DFT results

At the DFT (PBE) level, Cs2NaAlCl6 (Fm-3m) shows a volume of the conventional unit cell (40 atoms) of 1138 Å³.
According to revPBE, Au2CuIn3Sn6 (P-3m1, No. 164) has a unit cell volume (Z = 1) of 328.6 Å³.